DFT results

GaBAs2 (space group I-42d) by AFQMC on cohesion (against r²SCAN+rVV10) -> auxiliary-field quantum Monte Carlo correction to the cohesive energy -0.14 eV/atom